According to r2SCAN+rVV10, the (100) surface of zinc-blende CdSe (F-43m) (ending in half a plane of Cd over Se) has a shift of the outer Cd atoms toward the vacuum, relative to the slab midplane of -1.32 Å. According to r2SCAN+rVV10, the (11-20) face of La3HfBi5 (P6_3/mcm) (Bi-terminated, with 2 La beneath) has a shift of the outer Bi atoms toward the vacuum, relative to the slab midplane of -0.07 Å. At the DFT-r2SCAN level, the (110) face of Heusler Pd2HfSn (Fm-3m) (Pd2HfSn-terminated, with Pd2HfSn beneath) shows a shift of the outer Pd atoms toward the vacuum, relative to the slab midplane of -0.12 Å, a shift of the outer Hf atoms toward the vacuum, relative to the slab midplane of -0.06 Å and a shift of the outer Sn atoms toward the vacuum, relative to the slab midplane of 0.12 Å. According to r2SCAN+U, the (001) surface of Ba3V2O7 (I4/mmm) (ending in BaO over VO2) (remark: The ionisation energy lies outside the usual range, so it may be wrong) has a shift of the outer Ba atoms toward the vacuum, relative to the slab midplane of -0.01 Å and a shift of the outer O atoms toward the vacuum, relative to the slab midplane of -0.01 Å. According to DFT-r2SCAN, the (0001) face of Sc6MoO12 (R-3) (terminated by 3 O, with 3 O and 3 Sc beneath) has a shift of the outer O atoms toward the vacuum, relative to the slab midplane of -0.04 Å. At the DFT-r2SCAN level, the (10-11) face of Chevrel-phase SrMo6S8 (terminated by a half layer of Sr, with S beneath) shows a shift of the outer Sr atoms toward the vacuum, relative to the slab midplane of -0.58 Å. At the DFT-r2SCAN level, the (110) surface of Sr2TmReO6 (Fm-3m) (ending in 2 O over Sr2TmReO2) shows a shift of the outer O atoms toward the vacuum, relative to the slab midplane of -0.25 Å. At the DFT-r2SCAN level, the (101) surface of HfSiO4 (I41/amd) (ending in Hf over 2 O) shows a shift of the outer Hf atoms toward the vacuum, relative to the slab midplane of -0.36 Å. At the DFT-r2SCAN level, the (101) face of ScSn2 (I4_1/amd) (Sc-terminated, with Sn, Sn, Sc and Sn beneath) shows a shift of the outer Sc atoms toward the vacuum, relative to the slab midplane of -0.38 Å. At the DFT-r2SCAN level, the (110) surface of SrAlO(BO3) (Pccn) (ending in O over O and Al) shows a shift of the outer O atoms toward the vacuum, relative to the slab midplane of -0.46 Å. At the DFT-r2SCAN level, the (110) face of RbInP2O7 (rubidium indium pyrophosphate) (P2_1/c) (O-terminated, with a half layer of Rb2O2 and Rb beneath) shows a shift of the outer O atoms toward the vacuum, relative to the slab midplane of 0.03 Å. According to DFT-r2SCAN, the (100) surface of MnCu4Sn (F-43m) (ending in half a plane of Mn over 2 Cu) has a shift of the outer Mn atoms toward the vacuum, relative to the slab midplane of -0.48 Å.